First-principles data

Sc2Co3Ga(11-20) surface in P-3m1, trigonal by RPBE → ΔE_ads of undissociated N2 at the RPBE level -1.14 eV
antiperovskite Er3InN(100) surface by RPBE → ΔE_ads of undissociated N2 at the RPBE level -3.24 eV